[r²SCAN+rVV10 with HSE06 band edges] CdPSbSn [No. 9], substitutional carbon impurity at the phosphorus site, in the growth that favours it most: formation energy (charge 0, Fermi level at VBM) = 2.98 eV, formation energy (charge -1, Fermi level at VBM) = 2.99 eV
[r2SCAN] NbRhSb [No. 216]: saturation magnetization = 0.19 T, spin polarization of the density of states at the Fermi level = 85 %
[r2SCAN] Ag2Mg3Sc2 [No. 12]: mean atomic volume = 22 Å3/atom
[HSE06] CaCo2P2, (100)-oriented slab, about 8 Å thick (on the ordered crystal's own axes): near-Fermi-level density of states (DOS, window half-width ≈ 0.2 eV) = 0.488 states/eV per atom